First-principles data

formula & space group & method & shortest Zn–Ge bond length [Å] & shortest Ca–Zn bond length [Å] \\
\hline
Ca$_{3}$Zn$_{2}$Ge$_{2}$ & C2/m, #12 & r2SCAN & 2.54 & 3.02 \\